Formula & Space group & Case & Method & Remark & Result \\
\hline
C$_{16}$H$_8$N$_2$ & P$\bar{1}$, triclinic & under 2 GPa pressure & HSE06+D3 & - & m$_e$* 1.65 m_0 \\
Y2RhIrAl4 & Amm2 & - & r²SCAN & - & electronic density of states N(E$_F$) with SO coupling 0.60 per eV per atom; cohesive energy per atom with spin-orbit coupling (SOC) 5.17 eV per atom \\
Au$_3$Ag$_2$Cu$_2$ & Cmmm, orthorhombic & - & r²SCAN & - & n(Cu 3d) per atom summed over filled states 9.8; barycentre of the filled part of the Cu 3d band referenced to the Fermi energy -2.52 eV; n(Ag 4d) per atom summed over filled states 9.9; barycentre of the filled part of the Ag 4d band referenced to the Fermi energy -4.60 eV; n(Au 5d) per atom summed over filled states 9.8; barycentre of the filled part of the Au 5d band referenced to the Fermi energy -4.76 eV \\
BaRh5P3 & Cmcm & (113) surface & r²SCAN & - & γ$_{surf}$ 1.33 J m-2 \\
Cu2IrS4 & Imma & - & r²SCAN & - & 400–700 nm absorption cross section per volume of a sphere in water in the small-particle limit 17 μm²/μm³; 700–1350 nm absorption cross section per volume of a sphere in water in the small-particle limit 11 μm²/μm³ \\
Fe$_2$KRbS$_4$ & C2, monoclinic & - & r²SCAN+rVV10 & - & m*$_{DOS}$ (electrons) 5.0 m_0; conduction band effective density of states N$_c$ at room temperature 2.8e+20 per cm³; CB1–CB2 separation within the CBM spin channel 0.04 eV; energy distance to the bottom of the conduction band of opposite spin 0.00 eV; hole effective mass 1.3 m_0; effective hole mass for density of states calculations 1.8 m_0 \\
Pd$_2$IrY$_5$ & Pbam, orthorhombic & - & r²SCAN & - & main component V$_{zz}$ of the EFG tensor at Pd -1.70 ×10²¹ V/m²; EFG asymmetry (Pd) 0.33; absolute value of eQV_zz/h at the palladium nucleus 27.1 MHz; highest Pd NQR frequency 7.97 MHz \\
KCl2 & C2/m & - & PBEsol & - & mean distance between the potassium site and the 9 closest atoms 3.429 angstrom \\
Ga2TeSe4 & I4/m & - & r²SCAN + SOC & - & intrinsic carrier density at 900 K 4.6e+15 per cm³ \\
AlIrCoV & F$\bar{4}$3m, cubic & - & r²SCAN & - & bulk modulus B 227 GPa \\
VZnO$_3$ & Pnma, orthorhombic & - & r²SCAN+U & - & nearest-neighbour bond length d(V–O) 1.84 angstrom; nearest-neighbour bond length d(Zn–O) 2.00 angstrom \\
FeHfGe & I4/mmm, tetragonal & - & r²SCAN & - & absorptive part of the interband relative permittivity at 3 eV 11; absorptive part of the interband relative permittivity at 5 eV 9.5 \\
Al$_3$GaN$_4$ & Pmn2$_1$, orthorhombic & N vacancy, 4b site (0.24, 0.66, 0.38) & r²SCAN with HSE06 band edges & - & zero-phonon line energy E$_{ZPL}$ for capture of a hole by the defect with charge 0 3.90 eV; lattice reorganization energy λ (h⁺ capture, initial q = 0) 0.76 eV; average vibrational quantum for hole capture by a center of charge 0 64 meV; lower-bound estimate of the Huang–Rhys parameter S for hole trapping in charge state 0 12.0; classical activation energy for non-radiative capture of a hole by the defect with charge 0 3.21 eV; luminescence band maximum for radiative capture of a hole by the defect with charge 0 3.13 eV \\
Zn$_4$CdO$_5$ & R3m, rhombohedral & (0001) plane strained biaxially by +2% & PBEsol & - & lowest optical phonon frequency at Γ (imaginary shown as negative) 38.80 1/cm \\
Cu$_3$KCs$_2$As$_2$ & R$\bar{3}$m, rhombohedral & - & HSE06 & - & formation energy -0.35 eV per atom \\
TiNpKO$_5$ & C2/c, monoclinic & - & r²SCAN & - & spontaneous magnetization 0.18 T \\
Nb3IBr7 & P3m1 & - & r²SCAN+rVV10 & - & nearest-neighbour bond length d(Nb–Br) 2.58 angstrom; nearest-neighbour bond length d(Nb–I) 2.73 angstrom \\
CuPtNb & P$\bar{6}$m2, hexagonal & - & BEEF-vdW & - & electronic DOS in a window of about ±0.2 eV centered on the Fermi energy 0.702 states/eV per atom; mean Fermi speed 4.841 10⁵ m/s \\
Rb4Pu3ZrS8 & R-3m & - & r²SCAN+rVV10 & - & net spin moment 1.00 μB/atom \\
Sc4AsSe3 & Cmmm & - & r²SCAN & - & n(Sc 3d) per atom summed over filled states 1.9; barycentre of the filled part of the Sc 3d band referenced to the Fermi energy -3.28 eV; n(As 4s) per atom summed over filled states 1.5; barycentre of the filled part of the As 4s band referenced to the Fermi energy -11.93 eV; n(As 4p) per atom summed over filled states 4.1; barycentre of the filled part of the As 4p band referenced to the Fermi energy -3.72 eV \\
MnCoMg$_6$O$_8$ & P4/mmm, tetragonal & - & r²SCAN+U & without LO-TO splitting & ω$_{max}$(Γ) 615 1/cm \\
Al$_5$Cu$_4$Ni & C2/m, monoclinic & - & r²SCAN & - & absorptive part of the interband relative permittivity at 3 eV 19; absorptive part of the interband relative permittivity at 5 eV 7.0 \\
GaGe$_2$Si$_{15}$Te$_2$ & P$\bar{3}$m1, trigonal & - & r²SCAN+D4 & - & D$_{calc}$ 3.39 g cm⁻³; E$_{compound}$ − E$_{competing}$ phases 25 meV atom⁻¹; Fermi-level density of states 0.06 per eV per atom \\
Ba$_4$PI$_4$Br & C2/m, monoclinic & under biaxial strain of +1.6% in the (100) plane, other dimensions fixed & PBEsol & - & static k value 9.9 \\
fluorite-type nickel disilicide (311) surface & - & film thickness 4.9 Å & optPBE-vdW & - & electronic DOS in a window of about ±0.2 eV centered on the Fermi energy 0.433 states/eV per atom \\
RuC$_3$O$_3$Br$_2$ & C2/m, monoclinic & - & r²SCAN+rVV10 & - & main component V$_{zz}$ of the EFG tensor at Ru -4.77 ×10²¹ V/m²; EFG asymmetry (Ru) 0.05; absolute value of eQV_zz/h at the ruthenium nucleus 53.0 MHz; highest Ru NQR frequency 15.9 MHz \\
Cu$_3$Fe$_2$Se$_6$O$_{18}$ & P2$_1$/c, monoclinic & - & r²SCAN+U & - & computed smallest direct gap 1.91 eV \\
CrZn$_2$K$_2$Se$_4$ & C2/m, monoclinic & - & r²SCAN+rVV10 & - & mean K Bader volume 21.0 Å3; mean Zn Bader volume 13.8 Å3; mean Cr Bader volume 14.1 Å3; mean Se Bader volume 33.9 Å3 \\
PbNaRb$_3$O$_4$ & P2$_1$/c, monoclinic & - & r²SCAN & - & 44 component of the elastic stiffness tensor in Voigt notation 15.3 GPa; 55 component of the elastic stiffness tensor in Voigt notation 15.5 GPa; 66 component of the elastic stiffness tensor in Voigt notation 17.6 GPa; 15 component of the elastic stiffness tensor in Voigt notation 2.1 GPa; 25 component of the elastic stiffness tensor in Voigt notation -3.3 GPa; 35 component of the elastic stiffness tensor in Voigt notation 1.3 GPa \\
WY$_6$O$_{12}$ & R$\bar{3}$, rhombohedral & Nb-for-W substitution & r²SCAN with HSE06 band edges & - & ZPL of the conduction-band-to-defect transition (initial charge state 0) 3.55 eV; relaxation energy E$_{rel}$ (electron capture, initial charge 0) 1.19 eV; average vibrational quantum for electron capture by a centre of charge 0 52 meV; lower bound on the electron–phonon coupling strength (Huang–Rhys S) for electron capture at defect charge 0 22.6; classical barrier height E$_b$ for radiationless electron capture at defect charge 0 1.18 eV; PL band maximum ħω_max for radiative capture of a CBM electron in charge state 0 2.37 eV \\
NbHf$_3$C$_4$ & R$\bar{3}$m, rhombohedral & - & r²SCAN & - & absorptive part of the interband relative permittivity at 3 eV 12; absorptive part of the interband relative permittivity at 5 eV 11 \\
B2 CoHf & - & - & PBE+D3 & in its own antiferromagnetic order & net spin moment 0.00 μB/atom \\